DFT results

crystal; space group; functional; result
AlAu₅In₂; Cm, No. 8; r2SCAN; "cell volume 313.8 Å³; number of formula units Z 2"
BaCaLi₂N₂; P2₁/m, No. 11; r2SCAN; "cell volume 194.3 Å³; number of atoms in the cell 12"